DFT results

## BiVO4 in Cmcm
r²SCAN results
remark: has imaginary modes
optical dielectric constant: 4.80
n: 2.19
optical birefringence: 0.057
sub-bandgap reflectance: 0.139
electronic polarizability α_e: 12.8 Å³ per formula unit
wavenumber of the highest-lying longitudinal polar phonon: 943 cm^-1
lab value: BiVO4 (phase not stated): refractive index = 2.45 (at 670 nm, mean index)

## Mn2Fe3Sb(PO4)6 in R3
r2SCAN+U results
opposite-spin valence band edge below the VBM: 0.39 eV
E_CBM(opposite spin) − E_CBM: 0.10 eV

## YInGaAlN4 in Pm
PET-OMAD-S (machine-learned potential) results
isotropic shear modulus μ (Hill approximation): 52.90 GPa
E_Hill: 141.1 GPa
highest zone-center phonon frequency of the computed cell: 701.0 cm^-1
mixing enthalpy with respect to Pmm2 YGa2AlN4 and Pmm2 YIn2AlN4: 0.832 meV atom⁻¹
polycrystalline Poisson's ratio ν (Hill average): 0.334
longitudinal wave velocity of the polycrystalline aggregate: 6.215 km/s

## tetragonal Cs2PSbYb2 in P4mm
r2SCAN+rVV10 results
NN Yb–P separation: 2.86 Å
NN Yb–Sb separation: 3.11 Å
NN Cs–Sb separation: 3.78 Å
NN Cs–P separation: 3.87 Å

## AgZn5Ga4 in R-3m
r²SCAN results
bulk modulus K: 77 GPa

## amorphous HfO2, O vacancy
HSE06 results
remark: this method missed its lab check; a learned potential made the glass; only 4 of 12 sites gave a value
std. dev. over sites, vertical level vs. VBM, 0 → -1: 0.27 eV

## monoclinic Ni2O5Y2 in P2_1
r2SCAN+U results
atomic volume: 12.4 Å^3/atom

## Y6Ir2O in P21/c, (10-1) surface, ending in 2 Y over Y
r²SCAN results
surface energy γ: 1.28 J m-2

## monoclinic SiC4H8Br4 in P2_1/m
r²SCAN results
heat of formation: -0.35 eV per atom

## α-tellurium dioxide in P4_12_12, N_{O} defect
r2SCAN with HSE06 band edges results
zero-phonon line (ZPL) for electron capture at q = 0: 2.91 eV
d_FC (electron capture, initial charge state 0): 1.05 eV
mean phonon energy ħω for electron capture at q = 0: 44 meV
Huang–Rhys factor (lower bound) for electron capture in the 0 charge state: 23.9
classical electron capture barrier for charge state 0: 0.83 eV
free-to-bound emission peak (radiative electron capture, initial q = 0): 1.86 eV

## tetragonal B2Mo2Zn in P4/mbm
r²SCAN results
heat of formation: -0.24 eV per atom

## MgY3Ag4 in P4/mmm
r2SCAN+SOC results
electronic density of states near the Fermi level (within about 0.4 eV): 0.677 states/eV per atom

## trigonal BGaP2 in P3m1, (0001)-plane biaxial strain: +3%
HSE12s results
calculated bandgap: 0.95 eV

## orthorhombic Ba2Bi2Zn in Ibam, H_{i} defect
DD-RSH-CAM results
(+/−) defect level above the top of the valence band: 0.12 eV
(+/−) defect level below the bottom of the conduction band: 0.46 eV

## ScAm(BO3)2 in R-3
r²SCAN results
formation energy relative to the convex hull: 23 meV atom⁻¹
cohesive energy of the solid: 6.71 eV per atom
crystallographic density D_x: 5.87 g/cm3
ΔE_f with SOC: -3.142 eV per atom

## orthorhombic FeRh2Sb2Sc in Pmn2_1
HSE06 results
calculated bandgap: 0.00 eV

## tetragonal IrPd4Ti5 in P4/mmm
r²SCAN results
density of electronic states at ε_F: 0.85 per eV per atom

## Ca2AgTaO6 in P21/m
r2SCAN + spin-orbit coupling results
remark: The undoped crystal's own electrons and holes change the coefficient by 10 μV/K or more up to 10¹⁸ per cm³ at 600 K and up to 10¹⁹ at 900 K, and the second set's often at heavier doping and lower temperature too. Those values, of which some even have their sign reversed, hang on the gap, and on giving electrons and holes the same relaxation time. r2SCAN usually makes a gap too narrow. HSE06 gives these bands a gap of 1.67 eV
intrinsic thermopower at 600 K: -38 μV K⁻¹
intrinsic thermopower at 900 K: -97 μV K⁻¹

## monoclinic Cd2HgSe3 in Cc, (001)-plane biaxial strain: +0.75%
Stillinger-Weber (force field) results
lowest optical-branch frequency at the BZ center (negative for an imaginary mode): 60.13 cm^-1

## Pt3Ge2 in Pnma
r²SCAN results
unscreened free-carrier plasma energy ħω_p: 3.74 eV
smallest eigenvalue of the unscreened plasma frequency tensor: 3.07 eV
solar absorptance of an opaque sample: 41 %
light transmittance τ_v of a 10 nm layer: 25 %
mean imaginary part of the interband dielectric function from 800 to 2500 nm: 40

## Na(100) [Im-3m]/BaZrO3(100) [Pm-3m]
r2SCAN+rVV10 results
shortest interatomic distance across the interface: 2.68 Å
interface dipole Δ: 0.747 eV

## cubic cadmium indium sulfide in Fd-3m, geometry optimized with r2SCAN
DD-r2SCANH with spin-orbit coupling results
calculated bandgap: 2.67 eV
lab value: band gap = 2.28 eV (300 K, indirect, absorption)

## monoclinic Fe5K7S10 in C2/c
r2SCAN+rVV10 results
density of states effective mass for electrons: 13 mₑ
conduction-band effective DOS at 300 K: 1.2e+21 per cm³
CB1–CB2 separation within the CBM spin channel: 0.04 eV
hole density-of-states effective mass: 16 mₑ
300 K effective density of valence-band states N_V: 1.6e+21 per cm³
splitting between the top valence band and the next same-spin band: 0.08 eV

## NbAtCl3 in Immm
r2SCAN+rVV10 results
calculated smallest direct gap: 1.22 eV
calculated band gap with SOC: 1.17 eV
calculated smallest same-k valence-to-conduction gap with SOC: 1.18 eV

## tetragonal InSbZr in P4/nmm
r2SCAN+rVV10 results
unscreened free-carrier plasma energy ħω_p: 4.08 eV
smallest eigenvalue of the unscreened plasma frequency tensor: 3.36 eV
lowest-energy plasmon: 14.72 eV
Q_LSP (−ε′/ε″) at 633 nm: 0.06
solar absorptance of an opaque sample: 41 %
light transmittance τ_v of a 10 nm layer: 17 %

## TiTa in P21/m
r²SCAN results
magnetic polarization J: 0.013 T
electron spin polarisation at ε_F: 7 %

## AgGeF6 in P-1
r²SCAN results
elastic modulus c24: -11.6 GPa
elastic modulus c25: 10.1 GPa
elastic modulus c26: -2.3 GPa
elastic modulus c34: 10.8 GPa
elastic modulus c35: -5.7 GPa
elastic modulus c36: -0.8 GPa

## orthorhombic BaO7Si2Zn2 in Cmcm, V_{Si} defect
r2SCAN with HSE06 band edges results
zero-phonon line (ZPL) for electron capture at q = 0: 2.64 eV
classical electron capture barrier for charge state 0: 0.03 eV

## orthorhombic Bi5La4Sr in Immm
r2SCAN+rVV10 results
imaginary dielectric function ε_2 (interband only) at 3 eV: 10
imaginary dielectric function ε_2 (interband only) at 5 eV: 9.0

## triclinic Cl4GdNa in P-1
r2SCAN+rVV10 results
atomic volume: 24.8 Å^3/atom

## triclinic C12H11FeNO5S in P-1
r2SCAN+rVV10 shifted to the HSE06 gap results
static index of refraction (electronic only): 1.85
optical dielectric constant: 3.42
n(589 nm): 1.91
optical anisotropy Δn in the long-wavelength limit: 0.147
refractive-index anisotropy at 589 nm: 0.166
Abbe number V_d: 20

## BaSr2TeO6 in R-3
r²SCAN results
average electron effective mass: 0.47 mₑ